Calculated properties

Q: What does derived from HSE06, and from the study of self-trapping (r2SCAN, with the carrier's self-interaction removed), with any spin-orbit correction give for karrooite (MgTi2O5) (space group No. 63)?
A: The calculated energy gap, corrected for any spin-orbit coupling, minus the depth of the self-trapped electron state below the CBM is 3.64 eV.

Q: What does derived from HSE06, and from the study of self-trapping (r2SCAN, with the carrier's self-interaction removed), with any spin-orbit correction give for Rb2Nb3Cl9 (space group No. 12)?
A: The calculated energy gap, corrected for any spin-orbit coupling, minus the depth of the self-trapped electron state below the CBM is 0.76 eV.